Calculated properties

Pd2AuSn2 in C2/m / OFR2 / calculated band-gap energy: 0.00 eV
Cu₂BS₃ in Cc, at a temperature of 300 K / r2SCAN / median phonon MFP for thermal transport: 130 nm / median group velocity of heat-carrying phonons: 3.1 km/s / thermal-conductivity-weighted median phonon lifetime: 38 ps
A15 V3Si in Pm-3n / r2SCAN / density ρ: 5.87 g/cc [expt.: density 5.74 g/cm³ (cubic)]
Mg₂Mn₃CrS₈ in C2/m / r2SCAN / magnetization: 0.039 T / spin polarization P at the Fermi energy: 56 %
Fm-3m NdSb(100) on Immm RbO(001) / r2SCAN+rVV10 (remark: this method failed a lab check: work of separation) / work of interfacial separation: 0.34 J/m2
tetragonal zircon BiVO4 in I41/amd, +1.6% uniaxial strain along [100], other dimensions held / LDA / calculated band-gap energy: 2.68 eV
AcS in Fm-3m / r2SCAN+rVV10 / average volume per atom: 28.0 Å3/atom
RbH2PO3 in P21/c, Ba on Rb's site, site 4e at 0.05 0.02 0.23, in equilibrium with the phases into which the crystal would decompose / r2SCAN with HSE06 band edges / energy of formation for net charge +1 with the electron chemical potential at the VBM: -3.31 eV / energy of formation for net charge 0 with the electron chemical potential at the VBM: 1.96 eV / energy of formation for net charge -1 with the electron chemical potential at the VBM: 8.47 eV
Sc₂RhGe in P2₁/m / r2SCAN / stiffness matrix element C11: 196 GPa / stiffness matrix element C12: 80.6 GPa / stiffness matrix element C13: 76.2 GPa / stiffness matrix element C22: 207 GPa / stiffness matrix element C23: 91.7 GPa / stiffness matrix element C33: 99.1 GPa
Ti2VSn2S10 in C2/m, sheet, 1 layer / HSEsol (remark: doubtful: this k-mesh is coarse for a metal) / conduction band minimum below the vacuum level: 5.94 eV
BaLa₂PtO₅ in P4/mbm, Y_{Ba} center / r2SCAN with HSE06 band edges / number of unpaired electrons (q = +1): 0.00 / number of unpaired electrons (q = 0): 1 / number of unpaired electrons (q = -1): 0.00
In₃GaN₄ in Cm / PET-OMAD-S (machine-learned potential) / compression modulus: 138 GPa
arsenic triselenide (As₂Se₃) in R-3m / r2SCAN+SOC (remark: The undoped crystal's own electrons and holes change the coefficient by 10 μV/K or more up to 10¹⁸ per cm³ at 600 K and up to 10¹⁹ at 900 K, and the second set's often at heavier doping and lower temperature too. Those values, of which some even have their sign reversed, hang on the gap, and on giving electrons and holes the same relaxation time. r2SCAN usually makes a gap too narrow. HSE06 gives these bands a gap of 0.74 eV) / intrinsic a-axis thermopower at 300 K: -398 uV/K / intrinsic a-axis thermopower at 600 K: -196 uV/K / intrinsic a-axis thermopower at 900 K: -130 uV/K / undoped c-axis Seebeck coefficient at 300 K: 505 uV/K / undoped c-axis Seebeck coefficient at 600 K: 258 uV/K / undoped c-axis Seebeck coefficient at 900 K: 147 uV/K
MnCoIr6 in P4/mmm / HSE06 / calculated band-gap energy: 0.00 eV
WMo₃Se₇Te in Pm, neutral Se_{Mo} center (next to 4 Se and 2 Te), 24 atoms per supercell, pure elements as reference / MACE-MPA-0 (machine-learned potential) (remark: doubtful: it includes the strain energy of another functional's geometry) / formation energy E_f: 3.86 eV
rock-salt CaS in Fm-3m, S vacancy, in the growth that favours it most / r2SCAN with HSE06 band edges (remark: further charges may be stable) / energy of formation for net charge +2 with the electron chemical potential at the VBM: -3.91 eV / energy of formation for net charge +1 with the electron chemical potential at the VBM: -2.33 eV / energy of formation for net charge 0 with the electron chemical potential at the VBM: 0.46 eV